{"formula": "trigonal Np1 O6 Sr1 Ti1", "sg": "P-31c", "xc": "r2SCAN+U", "energy above the convex hull [meV per atom]": 42, "crystallographic density Dx [g/cm3]": 5.84}
{"formula": "orthorhombic Ce2 Cs1 Se5", "sg": "Cmcm", "xc": "r2SCAN+rVV10", "total magnetic moment per atom [μB per atom]": 0.01}
{"formula": "interface between crystalline WN and HfO2, interfacial oxygen 7 nm⁻²", "xc": "r2SCAN with HSE06 band edges", "remark": "a learned potential made the glass; doubtful", "hole injection barrier [eV]": 3.074}
{"formula": "triclinic As1 S1 Si1", "sg": "P-1", "xc": "r2SCAN+rVV10", "energy above the convex hull [meV per atom]": 67, "cohesive energy (E_coh) [eV per atom]": 4.01, "crystallographic density Dx [g/cm3]": 3.22}
{"formula": "monoclinic H1 Na2 O4 P1", "sg": "P2_1/c", "case": "300 K", "xc": "DFT-r2SCAN", "intragrain lattice thermal conductivity along a for a grain size of 100 nm [W m⁻¹ K⁻¹]": 1.1, "b-axis lattice thermal conductivity of a single 100 nm grain [W m⁻¹ K⁻¹]": 1.9, "intragranular κ_lat along the c axis (grain size 100 nm) [W m⁻¹ K⁻¹]": 1.1}
{"formula": "tetragonal Ag1 Al1 Cd2 O4", "sg": "I-42m", "xc": "DFT-r2SCAN", "cell volume per atom [Å3/atom]": 14.3}
{"formula": "Ca4Sb2O(001) (I4/mmm)/BaSnO3(100) (Pm-3m) stack", "xc": "r2SCAN+rVV10", "interface separation energy [J/m²]": 1.52, "closest atomic contact across the interface [Å]": 2.35, "interfacial dipole [eV]": 0.736}
{"formula": "tetragonal Mn1 Ni15 Sb4", "sg": "P4/mmm", "xc": "DFT-r2SCAN", "ΔEf [eV per atom]": -0.11}
{"formula": "orthorhombic Au6 In1 Sn1", "sg": "Fmmm", "xc": "DFT-r2SCAN", "cell volume per atom [Å3/atom]": 19.2}
{"formula": "rhombohedral As1 C1 Cr2", "sg": "R-3m", "xc": "DFT-r2SCAN", "400–700 nm absorption cross section per volume of a sphere in water in the small-particle limit [μm²/μm³]": 12, "700–1350 nm absorption cross section per volume of a sphere in water in the small-particle limit [μm²/μm³]": 3.4}
{"formula": "orthorhombic Al5 Cu1 Ni1 Sr1", "sg": "Imm2", "xc": "DFT-r2SCAN", "electric field gradient Vzz at Sr [×10²¹ V/m²]": 5.56, "quadrupole asymmetry parameter for strontium": 0.13, "absolute value of the nuclear quadrupole coupling constant of strontium [MHz]": 41.0, "highest nuclear quadrupole resonance frequency of strontium [MHz]": 6.83, "electric field gradient Vzz at Ni [×10²¹ V/m²]": -1.12, "quadrupole asymmetry parameter for nickel": 0.97}
{"formula": "rhombohedral Cu1 O3 P1", "sg": "R-3", "case": "electrons", "xc": "HSE06+SOC", "peak τ-scaled power factor σS²/τ at 300 K [×10¹⁰ W/(m K² s)]": 3.8, "peak τ-scaled power factor σS²/τ at 600 K [×10¹⁰ W/(m K² s)]": 9.8, "peak τ-scaled power factor σS²/τ at 900 K [×10¹⁰ W/(m K² s)]": 15}
{"formula": "monoclinic Mg1 Mn1 O12 V4", "sg": "C2", "xc": "r2SCAN+U", "Curie point Tc [K]": 6.8, "T_ord (mean field) [K]": 12, "Weiss temperature [K]": 12, "bandwidth of the spin-wave dispersion [meV]": 2.6, "spin-wave stiffness constant D [meV Å²]": 4.1, "exchange stiffness coefficient [pJ/m]": 0.03}
{"formula": "orthorhombic S3 Sn1 Ti1", "sg": "Pnma", "xc": "r2SCAN+SOC", "remark": "The undoped crystal's own electrons and holes change the coefficient by 10 μV/K or more up to 10¹⁹ per cm³ at 600 K and up to 10²⁰ at 900 K, and the second set's often at heavier doping and lower temperature too. Those values hang on the gap, and on giving electrons and holes the same relaxation time. r2SCAN usually makes a gap too narrow. HSE06 gives these bands a gap of 0.82 eV", "intrinsic Seebeck coefficient along the a axis at 300 K [μV K⁻¹]": 582, "intrinsic Seebeck coefficient along the a axis at 600 K [μV K⁻¹]": 340, "intrinsic Seebeck coefficient along the a axis at 900 K [μV K⁻¹]": 242, "intrinsic b-axis thermopower at 300 K [μV K⁻¹]": -224, "intrinsic b-axis thermopower at 600 K [μV K⁻¹]": -140, "intrinsic b-axis thermopower at 900 K [μV K⁻¹]": -104}
{"formula": "Ba5In2Bi", "sg": "I4/mcm", "xc": "DFT-r2SCAN", "ΔEf [eV per atom]": -0.69}
{"formula": "Sc2ZnAl3", "sg": "Fmmm", "xc": "DFT-r2SCAN", "C44 [GPa]": 77.7, "C55 [GPa]": 81.3, "C66 [GPa]": 81.7}